DFT results

crystal  symmetry  functional  remark  result
Hf₂NbSn  P4/mmm  DFT (r2SCAN)  -  cell volume V (4 atoms) 81.56 Å³
Sc₄NiCu₃  P4/mmm  hybrid DFT (HSE06)  -  cell volume V 135.8 Å³; number of atoms in the cell 8
Ag₂PdSe₂  Cmc2₁  PET-OMat-S (machine-learned potential)  -  cell volume V (Z = 4) 428.7 Å³
Co₃GaAl₂In  C2/m  PET-OMat-S (machine-learned potential)  -  cell volume V 199.4 Å³; number of atoms in the cell 14; volume per atom 14.24 Å³
Ta₂CrIr  P4/mmm  hybrid DFT (HSE06)  -  cell volume V (Z = 1) 60.95 Å³
K2MgGeSe4  I-42m  SevenNet-0 (machine-learned potential)  -  cell volume V 454.7 Å³; number of formula units Z 2
MgLu₂Ga  Fm3̄m  DFT-PBEsol  -  cell volume V 349.7 Å³; number of atoms in the cell 16
BaScO₂F  P4/mmm  DFT (LDA)  -  cell volume V 68.84 Å³; number of atoms in the cell 5; volume per atom 13.77 Å³
Pb₂HfTiO₆  P4/mmm  SevenNet-l3i5 (machine-learned potential)  -  cell volume V 135.0 Å³; number of formula units Z 1
MgPbSn₄S₆  P2/m  MACE-MPA-0 (machine-learned potential)  -  cell volume V (Z = 1) 293.4 Å³
La₃Ag₃In  P1̄  DFT-PBEsol  doubtful: it relaxed to a cell whose proportions differ from the given one's by over 8%  cell volume V (Z = 2) 374.4 Å³
LaInGaAl₂  Cmcm  DFT (LDA)  -  cell volume V (Z = 4) 424.7 Å³
ZrGe  Pnma  DFT (r2SCAN)  -  cell volume V 150.4 Å³; number of formula units Z 4
Ho₂Ag₃Cd₂Al  R3̄m  DFT (r2SCAN)  -  cell volume V (hexagonal axes) 487.9 Å³; number of atoms in the cell 24
Zr₃SSe₂Te₃  P3m1  rev-vdW-DF2  -  cell volume V 242.8 Å³; number of atoms in the cell 9; volume per atom 26.98 Å³
MgCrTeO₆  P312  hybrid DFT (HSE06)  -  cell volume V 97.16 Å³; number of formula units Z 1
CdAl2S4  P-42m  hybrid DFT (HSE06)  -  cell volume V 158.7 Å³; number of atoms in the cell 7
Zn2STe  P3m1  Stillinger-Weber (force field)  -  cell volume V 97.11 Å³; number of atoms in the cell 4
Sr2CuFe2O5  Immm  PBE+U  -  cell volume V (20 atoms) 267.0 Å³
HfMnCoGe  F-43m  DFT-PBEsol  -  cell volume V 208.7 Å³; number of formula units Z 4
GeO₂ (germanium oxide)  I4₁/amd  DFT-PBEsol  -  cell volume V 126.2 Å³; number of atoms in the cell 12
Cu2HgSnTe3S  Cm  r2SCAN+rVV10  -  cell volume V (Z = 2) 437.8 Å³
NaPb₂IO₆  Fm3̄m  DFT (r2SCAN)  -  cell volume V 544.0 Å³; number of formula units Z 4; volume per atom 13.60 Å³
TiTe₃ (titanium tritelluride)  P2₁/m  vdW-DF3-opt2  -  cell volume V 213.6 Å³; number of atoms in the cell 8; volume per atom 26.70 Å³